| Compound | Space group | Functional | Result |
|---|---|---|---|
| monoclinic LiAcNbN3 | C2/c | DFT (r2SCAN) | field gradient Vzz (Nb) 4.92 ×10²¹ V/m²; field gradient's asymmetry (Nb) 0.54; quadrupole coupling size (Nb) 38.1 MHz; highest NQR line (Nb) 6.20 MHz |
| hexagonal cadmium monoxide (CdO) | P6_3/mmc | DFT (r2SCAN) | field gradient Vzz (Cd) 2.09 ×10²¹ V/m²; field gradient's asymmetry (Cd) 0.00; field gradient Vzz (O) -0.58 ×10²¹ V/m²; field gradient's asymmetry (O) 0.00; quadrupole coupling size (O) 0.360 MHz; highest NQR line (O) 0.108 MHz |
| orthorhombic CaNiCu | Imma | DFT (r2SCAN) | field gradient Vzz (Ca) -0.16 ×10²¹ V/m²; field gradient's asymmetry (Ca) 0.82; quadrupole coupling size (Ca) 0.160 MHz; highest NQR line (Ca) 0.032 MHz; field gradient Vzz (Ni) -3.27 ×10²¹ V/m²; field gradient's asymmetry (Ni) 0.23 |
| orthorhombic ScIrH3 | Cmcm | DFT (r2SCAN) | field gradient Vzz (Sc) 1.56 ×10²¹ V/m²; field gradient's asymmetry (Sc) 0.67; quadrupole coupling size (Sc) 8.30 MHz; highest NQR line (Sc) 1.69 MHz |
| hexagonal LaHTe | P-6m2 | DFT (r2SCAN) | field gradient Vzz (La) 4.46 ×10²¹ V/m²; field gradient's asymmetry (La) 0.00; quadrupole coupling size (La) 22.2 MHz; highest NQR line (La) 4.76 MHz; field gradient Vzz (H) -0.33 ×10²¹ V/m²; field gradient's asymmetry (H) 0.00 |
| trigonal Tl2SnF6 | P-3m1 | DFT (r2SCAN) | field gradient Vzz (Tl) -0.128 ×10²¹ V/m²; field gradient's asymmetry (Tl) 0.00; field gradient Vzz (Sn) 2.62 ×10²¹ V/m²; field gradient's asymmetry (Sn) 0.00; field gradient Vzz (F) 10.9 ×10²¹ V/m²; field gradient's asymmetry (F) 0.14 |
| tetragonal LaYAg2 | P4/mmm | DFT (r2SCAN) | field gradient Vzz (La) 5.87 ×10²¹ V/m²; field gradient's asymmetry (La) 0.00; quadrupole coupling size (La) 29.2 MHz; highest NQR line (La) 6.26 MHz; field gradient Vzz (Y) -2.15 ×10²¹ V/m²; field gradient's asymmetry (Y) 0.00 |
| orthorhombic SrFe2Si2 | Fddd | DFT (r2SCAN) | field gradient Vzz (Sr) 5.40 ×10²¹ V/m²; field gradient's asymmetry (Sr) 0.08; quadrupole coupling size (Sr) 39.8 MHz; highest NQR line (Sr) 6.64 MHz; field gradient Vzz (Fe) 6.45 ×10²¹ V/m²; field gradient's asymmetry (Fe) 0.35 |